DFT results

Compound, Space group, Method, Unit-cell volume [Å³], Number of formula units Z, Volume per atom [Å³]
Zn2SSe, P-4m2, PET-OMat-S (machine-learned potential), 87.49, 1, 21.87